{"formula": "hexagonal intermetallic Ba₂PtCuBi₂", "sg": "P-6m2, hexagonal", "xc": "DFT (r2SCAN)", "calculated band gap [eV]": 0.00}
{"formula": "orthorhombic AgGeON", "sg": "Pmc2₁, orthorhombic", "xc": "hybrid DFT (HSE06)", "energy of formation [eV per atom]": -0.45}
{"formula": "monoclinic gallium bromide (GaBr₃)", "sg": "P2₁/c, monoclinic", "xc": "r²SCAN+D4", "energy of formation [eV per atom]": -0.92, "measured": "GaBr3 (phase not stated): formation enthalpy -92.4 kcal/mol (298 K)"}
{"formula": "monoclinic potassium manganese chloride (K₂Mn₃Cl₈)", "sg": "C2/m, monoclinic", "xc": "hybrid DFT (HSE06)", "sizes of the largest moments within atomic spheres (Mn) [μB]": 4.49}
{"formula": "triclinic C₄H₁₄MnN₈O₆ (121) surface", "sg": "P-1, triclinic", "case": "top layer H, then H, O, H and CHNO₂", "xc": "r²SCAN+rVV10", "moment within spheres of topmost atoms (Mn) [μB]": 4.15}
{"formula": "trigonal MgTiTeO₆", "sg": "P312, trigonal", "xc": "PBEsol+SOC", "mean electron mass [electron masses]": 0.59}
{"formula": "hexagonal intermetallic Ti₂MnFe₃", "sg": "P6₃/mmc, hexagonal", "xc": "DFT (r2SCAN)", "mean Bader charge (Ti) [e]": 1.25, "mean Bader charge (Mn) [e]": -0.41, "mean Bader charge (Fe) [e]": -0.69}
{"formula": "MnBe2P2", "sg": "P-4m2", "xc": "DFT (r2SCAN)", "volume [Å³ per atom]": 15.2}
{"formula": "triclinic Sc(NH₃)Br₃", "sg": "P-1, triclinic", "case": "electrons as charge carriers", "xc": "HSE06 + SOC", "highest power factor over relaxation time (300 K) [×10¹⁰ W/(m K² s)]": 6.8, "highest power factor over relaxation time (600 K) [×10¹⁰ W/(m K² s)]": 6.4}
{"formula": "monoclinic Li₂ErSbS₄", "sg": "P2/m, monoclinic", "xc": "DFT (r2SCAN)", "hole mass (at 13° from c) [m_e]": 0.19, "hole mass (at 13° from the normal to the bc plane) [m_e]": 0.72, "hole mass (along b) [m_e]": 0.98}
{"formula": "P6/mmm NbAu2(11-20) on F-43m BN(100)", "xc": "r²SCAN+rVV10", "shortest distance across [Å]": 1.94, "interface dipole [eV]": -1.81}
{"formula": "orthorhombic Zr₃BN", "sg": "Cmcm, orthorhombic", "xc": "r²SCAN with the coupling to phonons", "Sommerfeld coefficient γ in r2SCAN, with any correction for spin-orbit coupling [mJ/(mol K²)]": 9.10}
{"formula": "orthorhombic potassium aluminum antimonide (K₃AlSb₂)", "sg": "Ibam, orthorhombic", "xc": "diffusion Monte Carlo on cohesion (with LDA's fixed nodes, against r²SCAN)", "correction by diffusion Monte Carlo to the cohesive energy [eV per atom]": 0.03}
{"formula": "Sr2MgPd3Ge4", "sg": "P-4m2", "xc": "DFT (r2SCAN)", "unscreened plasma energy of free electrons [eV]": 4.80, "least unscreened plasma energy over polarisations [eV]": 3.47, "lowest plasmon [eV]": 12.99, "plasmonic quality −ε1/ε2 at 633 nm": 0.93, "sunlight absorbed by an opaque piece [%]": 35, "daylight through a 10 nm film [%]": 46}
{"formula": "orthorhombic CaSnO₃", "xc": "DFT (r2SCAN)", "thermal pressure at 300 K (a) [MPa/K]": 3.0, "thermal pressure at 300 K (b) [MPa/K]": 4.1, "thermal pressure at 300 K (c) [MPa/K]": 4.3}
{"formula": "SrZnOS", "sg": "Pca21", "xc": "DFT (r2SCAN)", "mean electron mass [electron masses]": 0.33}
{"formula": "monoclinic Rb₂EuGaSi₄O₁₂", "sg": "C2/c, monoclinic", "xc": "r²SCAN shifted to the HSE06 gap", "refractive index at 589 nm (at 5° from a)": 1.54, "refractive index at 589 nm (along b)": 1.55, "refractive index at 589 nm (nearly perpendicular to the ab plane)": 1.57}
{"formula": "orthorhombic intermetallic Yb₂Ga", "sg": "Pnma, orthorhombic", "xc": "DFT (r2SCAN)", "electrons per atom (filled shells, Ga 4p)": 2.2, "band centre from the Fermi level (filled shells, Ga 4p) [eV]": -1.45}
{"formula": "a-C₀.₆₄H₀.₃₆ (density 2.627 g/cm³)", "xc": "r²SCAN+rVV10", "remark": "a learned potential made the glass; the glass is under strong stress", "harmonic heat capacity (500 K) [J/(g K)]": 1.46, "harmonic heat capacity (600 K) [J/(g K)]": 1.72}
{"formula": "tetragonal intermetallic RbIrCdIn₂", "sg": "P4/mmm, tetragonal", "xc": "DFT (r2SCAN)", "mean interband ε2 from 800 to 2500 nm": 0.84}
{"formula": "monoclinic barium lanthanum iron oxide (Ba₂LaFeO₅)", "sg": "P2₁/c, monoclinic", "xc": "r²SCAN+U", "elastic constant (C46) [GPa]": -3.9}
{"formula": "tetragonal MgZnGeS₄", "sg": "I-4, tetragonal", "xc": "hybrid DFT (HSE06)", "volume [Å³ per atom]": 22.0}
{"formula": "tetragonal intermetallic Ba₂MgAu₃Zn₄", "sg": "P-4m2, tetragonal", "xc": "DFT (r2SCAN)", "plasma frequency [eV]": 4.63, "rms Fermi velocity [×10⁵ m/s]": 6.50, "resistivity times mean free path [×10⁻¹⁶ Ω m²]": 15.8, "lowest plasma frequency [eV]": 3.35, "highest plasma frequency [eV]": 5.16, "resistivity times mean free path along best axis [×10⁻¹⁶ Ω m²]": 13.0}
{"formula": "tetragonal KNaSmTaO₅", "sg": "P4/nmm, tetragonal", "xc": "hybrid DFT (HSE06)", "remark": "4f levels left out", "calculated least direct gap [eV]": 5.08, "calculated band gap with spin-orbit coupling [eV]": 5.08, "calculated least direct gap with spin-orbit coupling [eV]": 5.08}